According to DFT-PBEsol, Ni7Al (P2/m) has a unit cell volume (Z = 1) of 85.32 Å³.